Computed values

With r2SCAN+rVV10, we obtain for CsCu2P [I41/amd] a unit cell volume (16 atoms) of 422.4 Å³.
Calculations on Cd4Zn2SSe5 [P3m1] with MACE-MPA-0 (machine-learned potential) yield a unit cell volume (12 atoms) of 327.9 Å³.
With r2SCAN+rVV10, we obtain for Cs2NaNiO4 [P21/m] a unit cell volume of 298.9 Å³, a number of formula units Z of 2 and a volume per atom of 18.68 Å³.
With DFT (PBEsol), we obtain for Y6Zn3Si2Ge [C2/m] a unit cell volume of 509.7 Å³ and a number of formula units Z of 2.
Calculations on Ti4ZnC2Sb [P-6m2] with vdW-DF2 yield a unit cell volume (Z = 1) of 123.5 Å³.
Calculations on Cs5Cd2As3 [I4/mmm] with DFT (PBEsol) yield a unit cell volume (20 atoms) of 694.3 Å³ and a volume per atom of 34.72 Å³.
Calculations on tellurium-I with SevenNet-l3i5+D3(BJ) (machine-learned potential) yield a unit cell volume of 96.71 Å³ and a number of atoms in the cell of 3.
Calculations on PtPd4InGe [P4/mmm] with DFT (PBEsol) yield a unit cell volume (Z = 1) of 111.1 Å³.
With rSCAN, we obtain for Hf2MoSi6 [C222] a unit cell volume of 272.1 Å³ and a number of atoms in the cell of 18.
Calculations on Pb3Cd3STe5 [Pmmm] with DFT (PBE) yield a unit cell volume (Z = 1) of 371.1 Å³ and a volume per atom of 30.92 Å³.
Calculations on Sr3NI3 [C2/m] with r2SCAN+rVV10 yield a unit cell volume of 990.4 Å³ and a number of formula units Z of 4.
With DFT (r2SCAN), we obtain for Ti4W2Si3C3 [C2/c] a unit cell volume of 611.5 Å³, a number of atoms in the cell of 48 and a volume per atom of 12.74 Å³.
Calculations on Sn2Si3Ge5 [R3m] with DFT (PBEsol) yield a unit cell volume (hexagonal axes) of 721.2 Å³, a number of atoms in the cell of 30 and a volume per atom of 24.04 Å³.
Calculations on SrCaSn2O6 [P4/mmm] with DFT (PBEsol) yield a unit cell volume of 132.0 Å³, a number of formula units Z of 1 and a volume per atom of 13.20 Å³.
Calculations on BaMgGaSn2 [I-4m2] with MS2 yield a unit cell volume of 282.5 Å³ and a number of atoms in the cell of 10.
Calculations on Cu5Sn [F-43m] with r2SCAN+SOC yield a unit cell volume (24 atoms) of 321.0 Å³.
With DFT (r2SCAN), we obtain for Pb2OBrF [Cmme] a unit cell volume (20 atoms) of 441.8 Å³.
Calculations on Cu2ZnSnS4 [I-42m] with r2SCANh yield a unit cell volume (16 atoms) of 317.1 Å³.
Calculations on YCoGa5 [P4/mmm] with DFT (r2SCAN) yield a unit cell volume of 118.5 Å³, a number of atoms in the cell of 7 and a volume per atom of 16.93 Å³.
With r2SCAN+D4, we obtain for hexagonal InGaO3 [P63/mmc] a unit cell volume (Z = 2) of 114.2 Å³.
With r2SCAN+rVV10, we obtain for Cs2Np2SeS3 [P3m1] a unit cell volume of 249.4 Å³ and a number of formula units Z of 1.
Calculations on LiHfRhGe [F-43m] with DFT (r2SCAN) yield a unit cell volume (16 atoms) of 236.1 Å³.
With DFT (PBEsol), we obtain for SrAgBi [I41md] a unit cell volume (Z = 4) of 365.0 Å³.
With hybrid DFT (HSE06), we obtain for CoPdNi2 [R-3m] (remark: doubtful: the cell isn't fully relaxed) a unit cell volume (hexagonal axes, 12 atoms) of 149.6 Å³.
Calculations on ordered GaP0.25As0.75 [Pm] with PET-OMAD-S (machine-learned potential) yield a unit cell volume (8 atoms) of 176.2 Å³.
Calculations on CdHfF6 [R-3] with MS-B86bl yield a unit cell volume (hexagonal axes) of 464.4 Å³ and a number of formula units Z of 3.
Calculations on Ta3Mo8 [C2/m] with r2SCAN+rVV10 yield a unit cell volume of 353.4 Å³ and a number of formula units Z of 2.
Calculations on Zr3Al2N [P4132] with r2SCANh yield a unit cell volume (Z = 4) of 401.0 Å³.
With DFT (PBEsol), we obtain for beta-mercuric sulfide [F-43m] a unit cell volume of 204.7 Å³ and a number of atoms in the cell of 8.
With DFT-LDA, we obtain for InBAs2 [R3m] a unit cell volume (hexagonal axes) of 239.4 Å³ and a number of formula units Z of 3.
With DFT (r2SCAN), we obtain for CdInSbTe [R3m] a unit cell volume (hexagonal axes) of 423.5 Å³ and a number of formula units Z of 3.
Calculations on MgNbVO6 [P42nm] with DFT (r2SCAN) yield a unit cell volume (18 atoms) of 191.7 Å³.